Calculated properties

DFT-r2SCAN gives Co3VSe4 [R3m, no. 160] a magnetic moment of 0.00 μB per formula unit. DFT-HSE06 predicts that Bi8In3GaNb4O28 [P2/m] has a net moment of 0.00 μB/formula unit. DFT-r2SCAN gives NiThSe3 [Pnma] a magnetic moment of 0.00 μB per formula unit. DFT-r2SCAN gives TiMoGa6 [Cmmm, no. 65] a magnetic moment of 0.00 μB per formula unit. r2SCAN+D4 predicts that wurtzite lithium bromide has a net magnetic moment of 0.00 μB/formula unit. DFT-PBEsol predicts that Mn2Hg5 [P4/mbm] (remark: other calculations of this phase find no net moment) has a magnetic moment of 7.43 μB per formula unit. r2SCAN+rVV10 predicts that tetragonal Sr2CaWO6 has a net moment per formula unit of 0.00 μB. PBEsol+SOC predicts that Eu2Pd3 [Immm] (remark: another spin order may be lower) has a magnetic moment of 13.64 μB/formula unit. DFT-r2SCAN gives Ba8CoNb7O28 [Cm, no. 8] (remark: the magnetic order is undecided) a total spin moment of 4.00 μB per formula unit. DFT-r2SCAN gives Cs3CrN3 [C2/m] a total magnetic moment of 0.00 μB per formula unit. r2SCAN+rVV10 predicts that Sr3Si2As4 [C2/c] has a total magnetic moment per formula unit of 0.00 μB. r2SCAN+U predicts that MnMo2O7 [P63/m, no. 176] has a total spin moment of 0.00 μB/formula unit. r2SCAN+rVV10 gives Pd4Cu5Al [R-3m, no. 166] a magnetic moment of 0.00 μB per formula unit. DFT-HSE06 predicts that MnCo7 [P-6m2, no. 187] (remark: doubtful: it relaxed to a cell whose proportions differ from the given one's by over 8%) has a total magnetic moment per formula unit of 18.58 μB. optB86b-vdW gives PrNi5 [P6/mmm, no. 191] (remark: 4f moments left out) a magnetic moment of 1.40 μB/formula unit. DFT-HSE06 gives ThZrO4 [P2/c, no. 13] a total spin moment of 0.00 μB/formula unit. DFT-r2SCAN gives NbCrPt6 [P4/mmm, no. 123] a total magnetic moment of 3.63 μB per formula unit. revTPSS predicts that CaTi2N3 [P-3m1, no. 164] has a magnetic moment of 0.00 μB per formula unit. DFT-r2SCAN gives BiFeO4 [I41md, no. 109] a magnetic moment of 0.00 μB per formula unit. DFT-HSE06 gives Sr3AgAsO6 [R-3c, no. 167] a net moment per formula unit of 0.00 μB. r2SCAN+U predicts that BaHoFe4O7 [C2, no. 5] (remark: 4f moments left out) has a net magnetic moment of 0.00 μB/formula unit. DFT-r2SCAN predicts that Sc2Hf2Co3 [R-3m, no. 166] has a net magnetic moment of 0.00 μB per formula unit. DFT-r2SCAN gives PbGd8O13 [P21/m] (remark: the magnetic order is undecided) a total spin moment per formula unit of 0.00 μB. r2SCAN+rVV10 predicts that calcium polonide (CaPo) [F-43m, no. 216] has a net magnetic moment of 0.00 μB per formula unit.